First-principles data

formula; space group; case; theory; remark; result
Ba₂P₂S₆; P2₁/c; As-on-S substitution (As_S), at (0.31, 0.53, 0.25) on a 4e lattice site; r2SCAN+rVV10 with HSE06 band edges; -; "transition level ε(3+/2+) measured from the VBM 0.24 eV; transition level ε(3+/2+) measured down from the CBM 4.06 eV; transition level ε(2+/+) measured from the VBM 0.39 eV; transition level ε(2+/+) measured down from the CBM 3.91 eV; transition level ε(+/0) measured from the VBM 1.04 eV; transition level ε(+/0) measured down from the CBM 3.26 eV"
TmOI; P4/nmm; Zr-on-Tm substitution (Zr_Tm); r2SCAN+rVV10 with HSE06 band edges; 4f levels left out; "transition level ε(+/0) measured from the VBM 2.94 eV; transition level ε(+/0) measured down from the CBM 1.33 eV"
ferroelectric NbLiO₃; -; Nb interstitial (Nbᵢ); HSE06; further charges may be stable; "transition level ε(5+/4+) measured from the VBM 3.58 eV; transition level ε(5+/4+) measured down from the CBM 1.54 eV; transition level ε(4+/3+) measured from the VBM 3.74 eV; transition level ε(4+/3+) measured down from the CBM 1.39 eV; transition level ε(3+/+) measured from the VBM 4.24 eV; transition level ε(3+/+) measured down from the CBM 0.89 eV"
Al₂Cs₃Sb₃; P2₁/m; Mg-on-Al substitution (Mg_Al); HSE06; further charges may be stable; "transition level ε(+/0) measured from the VBM 0.10 eV; transition level ε(+/0) measured down from the CBM 1.16 eV; transition level ε(0/-) measured from the VBM 0.20 eV; transition level ε(0/-) measured down from the CBM 1.06 eV"